Computed values

PET-OMat-S (machine-learned potential) run on IrRhCoAl3 (space group P4mm) finished: cell volume = 77.80 Å³, number of atoms in the cell = 6